Computed values

We ran r2SCAN meta-GGA on Ca2Pd2Pt4P [I4/mmm] and found that its shortest Pt–P bond length is 2.27 angstrom, its shortest Pd–P bond length is 2.31 angstrom and its shortest Ca–Pd bond length is 3.00 angstrom.